First-principles data

ordered SmAgZn0.5Hg0.5Ga2 (space group C222) | rVV10+U | net magnetization 1.24 Bohr magnetons per atom
TaMn2FeC (space group P4/mmm) | r2SCAN | net magnetization 0.06 Bohr magnetons per atom